Computed values

Ti2Rh6B (space group Fm-3m, no. 225)
functional: r2SCAN
modulus of rigidity (G): 121 GPa
modulus of elasticity: 312 GPa
Poisson coefficient: 0.29
density: 10 g/cm^3
bulk modulus: 251 GPa
A^U: 0.04

GaAsP (87.5% P)/AlP heterojunction, strained to GaAs (001)
functional: HSE06 with spin–orbit coupling
conduction band offset (AlP relative to GaAs0.125P0.875): -0.402 eV
valence band offset (GaAs0.125P0.875 relative to AlP): 0.673 eV
calculated band gap of GaAs0.125P0.875: 1.615 eV
calculated band gap of AlP: 1.886 eV

Y3Pt2 (space group R-3)
functional: r2SCAN
cell volume per atom: 24.3 Å3/atom

Ti2Mn2CoRhGe2 (space group P-4m2, no. 115)
functional: r2SCAN
calculated band gap E_g: 0.09 eV

MnRu2Zn (space group P4/mmm, no. 123)
functional: r2SCAN
hyperbolic bandwidth: 0.00 eV
average interband contribution to Im(ε) in the 800–2500 nm range: 52

Sr3Rh6Bi5 (space group Pmmn, no. 59)
functional: r2SCAN
free-carrier plasma frequency: 2.57 eV
rms electron group velocity at E_F: 3.09 ×10⁵ m/s
ρ_0 × λ: 24.5 ×10⁻¹⁶ Ω m²
ω_p,min: 1.38 eV
largest intraband plasma frequency: 3.58 eV
resistivity–mean free path product along the best axis: 13.1 ×10⁻¹⁶ Ω m²

BaLaGaSe4 (space group P21/m, no. 11)
functional: r2SCAN+rVV10
remark: has imaginary modes; without LO-TO splitting
maximum zone-center phonon frequency (no LO-TO splitting): 273 1/cm

Bi10Se3 (space group R-3m, no. 166)
functional: r2SCAN+D4
net magnetization: 0.00 Bohr magnetons per atom

Sc4C3 (space group I-43d, no. 220), +1% (001) biaxial strain
functional: PBEsol
E_strained − E_unstrained: 1.943 meV atom⁻¹
mean in-plane stress (negative in compression): 2.440 GPa

ScZnInSn (space group Pmmm, no. 47)
functional: r2SCAN
calculated band gap including spin-orbit coupling: 0.00 eV

CoNiB2 (space group Amm2)
functional: HSE06
lowest optical phonon frequency at Γ (imaginary shown as negative): 243.6 1/cm

Ti12C3ON2 (space group Cmm2, no. 35)
functional: PBEsol
ΔE_f: -1.19 eV atom⁻¹